{"compound": "LiZnPS4", "space_group": "#82", "method": "GGA-PBEsol", "volume of the unit cell [Å³]": 291.2, "number of atoms in the cell": 14}
{"compound": "BaZn2", "space_group": "#74", "method": "r²SCAN", "conventional cell volume [Å³]": 309.0, "number of atoms in the cell": 12}
{"compound": "LiPb2US5", "space_group": "#36", "method": "r2SCAN+rVV10", "cell volume V [Å³]": 866.5, "number of atoms in the cell": 36, "volume per atom [Å³]": 24.07}
{"compound": "Ti2RuPtGa2", "space_group": "#187", "method": "r²SCAN", "unit cell volume (6 atoms) [Å³]": 89.04}
{"compound": "Ti6WFe5", "space_group": "#71", "method": "r²SCAN", "unit cell volume [Å³]": 334.1, "number of atoms in the cell": 24}
{"compound": "BaLa4Ti4O15", "space_group": "#147", "method": "r²SCAN", "volume of the unit cell [Å³]": 611.5, "number of formula units Z": 2}
{"compound": "HfZrInGa", "space_group": "P4mm", "method": "SevenNet-l3i5 (machine-learned potential)", "remark": "doubtful: it relaxed to a cell whose proportions differ from the given one's by over 8%", "unit cell volume [Å³]": 80.82, "number of atoms in the cell": 4}
{"compound": "Mn3Ga2Si4", "space_group": "#63", "method": "r²SCAN", "unit cell volume (36 atoms) [Å³]": 465.8}
{"compound": "Cs2RbInP2", "space_group": "#72", "method": "r2SCAN+rVV10", "volume of the unit cell [Å³]": 845.8, "number of formula units Z": 4, "volume per atom [Å³]": 35.24}
{"compound": "Hf2VNbN4", "space_group": "#25", "method": "r²SCAN", "unit-cell volume (8 atoms) [Å³]": 85.45}
{"compound": "Rh3P3I5Cl", "space_group": "P31m", "method": "HSE06+D3(BJ)", "unit cell volume (Z = 1) [Å³]": 281.8, "volume per atom [Å³]": 23.48}
{"compound": "ordered Zr0.5Ti0.5Si", "space_group": "#10", "method": "GGA-PBEsol", "volume of the unit cell [Å³]": 63.32, "number of atoms in the cell": 4}
{"compound": "LiFeGe2O6", "space_group": "#15", "method": "r2SCAN+U", "unit-cell volume [Å³]": 436.0, "number of atoms in the cell": 40, "volume per atom [Å³]": 10.90}
{"compound": "ReMoPAs3", "space_group": "Cm", "method": "HSE", "unit cell volume [Å³]": 189.8, "number of atoms in the cell": 12}
{"compound": "In4Te3", "space_group": "#58", "method": "RPBE", "unit cell volume [Å³]": 1023, "number of atoms in the cell": 28}
{"compound": "Zn3Al3Sb2AsSe3", "space_group": "Cm", "method": "DFT-LDA", "volume of the conventional unit cell [Å³]": 577.3, "number of atoms in the cell": 24, "volume per atom [Å³]": 24.06}